Q: What does r2SCAN+rVV10 give for AgSnSb2Te4 (P2/m)?
A: The states at the Fermi level is 0.60 per eV per atom.

Task: estimate the r2SCAN result for Ge₃Li₈Zn₂ (R3̄c, No. 167) (remark: metallic, and in good metals electrons carry most of the heat).
Answer: bulk over shear modulus 1.06, longitudinal sound speed 5.21 km/s, transverse sound speed 3.37 km/s, mean sound speed 3.70 km/s, Debye temperature 445 K and minimum lattice thermal conductivity 1.1 W/(m K)

Q: What does r2SCAN give for Ca₃Ga₉Rh₂ (Immm, No. 71)?
A: The resistivity times mean free path along worst axis is 30.2 ×10⁻¹⁶ Ω m².

Task: estimate the r2SCAN with spin–orbit coupling result for CoMn₃Sc₂ (Cmcm, No. 63).
Answer: spin magnetisation 0.30 T

Q: What does r2SCAN give for non-crystalline Sn₀.₈Ga₀.₂O₁.₉ (remark: a learned potential made the glass)?
A: The static dielectric constant is 14.175.

Q: What does HSE06 give for Ca₃Nb₂O₉Sr (P3̄m1, No. 164)?
A: The lowest optical phonon at the zone centre (negative if imaginary) is -230.9 cm⁻¹.

Task: estimate the GW (G₀W₀@HSE06) result for Cl₆NaRb₂Sc (Fm3̄m, No. 225) (in the Rb₂NaAlCl₆ lattice).
Answer: onset of strong absorption (10 per μm) 8.090 eV, reflectance at 589 nm 5.559 %, refractive index at 589 nm 1.617, extinction coefficient at 589 nm 0.000, refractive index at 193 nm 1.787 and extinction coefficient at 193 nm 0.000

Q: What does HSE06 give for AlGaSe₄Zn (I4̄, No. 82)?
A: The calculated least direct gap is 3.00 eV, the calculated band gap with spin-orbit coupling is 2.86 eV and the calculated least direct gap with spin-orbit coupling is 2.86 eV.

Q: What does HSE06 with spin–orbit coupling give for n-type conduction in barium tetraphosphate (Ba₃P₄O₁₃) (P1̄, No. 2)?
A: The highest power factor over relaxation time (300 K) is 2.9 ×10¹⁰ W/(m K² s), the highest power factor over relaxation time (600 K) is 7.9 ×10¹⁰ W/(m K² s) and the highest power factor over relaxation time (900 K) is 13 ×10¹⁰ W/(m K² s).

Task: estimate the r2SCAN result for BiMoO₈PRb₂ (Ibca, No. 73).
Answer: hole mass (along a) 0.82 m_e and hole mass (along b) 12 m_e

Q: What does r2SCAN give for NiP₅Ti₂ (Pnma, No. 62)?
A: The field gradient Vzz (Ni) is -4.03 ×10²¹ V/m², the field gradient's asymmetry (Ni) is 0.15, the quadrupole coupling size (Ni) is 15.8 MHz and the highest NQR line (Ni) is 7.93 MHz.

Q: What does BEEF-vdW give for In₂Pd (Fm3̄m, No. 225)?
A: The lowest optical phonon at the zone centre (negative if imaginary) is 115.8 cm⁻¹.